First-principles data

indium gallium oxide (In3GaO6) (R32, rhombohedral) by SevenNet-0+D3(BJ) (machine-learned potential) → volume of the unit cell (hexagonal axes) 734.9 Å³, number of formula units Z 6
scandium lead bismuth oxide (ScPb2BiO6) (Amm2, orthorhombic) by SevenNet-0 (machine-learned potential) → unit cell volume 307.1 Å³, number of atoms in the cell 20
palladium copper germanide (Pd2CuGe) (Fm-3m, cubic) by r2SCAN meta-GGA → unit cell volume (16 atoms) 222.8 Å³
RaPtBr2Cl4 (C2, monoclinic) by DFT (PBEsol) → unit cell volume (16 atoms) 443.5 Å³
bismuth tin sulfide (Bi2Sn2S5) (P-3m1, trigonal) by r²SCAN+rVV10 → unit cell volume (9 atoms) 227.9 Å³
niobium telluride (Nb3Te2) (I4/mmm, tetragonal) by optB86b-vdW → volume of the conventional unit cell (Z = 2) 224.0 Å³
Li2Ga2SeTe3 (C2, monoclinic) by r²SCAN+D3(BJ)+SOC → unit cell volume 441.7 Å³, number of atoms in the cell 16
barium platinum telluride (BaPtTe) (P-6m2, hexagonal) by r²SCAN+rVV10 → cell volume (3 atoms) 85.92 Å³
In4TeSe2S (P3m1, trigonal) by SevenNet-l3i5+D3(BJ) (machine-learned potential) → unit cell volume 244.7 Å³, number of atoms in the cell 8
iron zinc arsenide (FeZnAs) (P4/nmm, tetragonal) by r2SCAN meta-GGA → unit cell volume 90.36 Å³, number of formula units Z 2, volume per atom 15.06 Å³
lanthanum gold silicide (LaAu4Si2) (Cmmm, orthorhombic) by r2SCAN meta-GGA → unit-cell volume (14 atoms) 267.3 Å³
yttrium palladium germanide (Y3Pd7Ge2) (I4/mmm, tetragonal) by r2SCAN meta-GGA → volume of the conventional unit cell (24 atoms) 441.4 Å³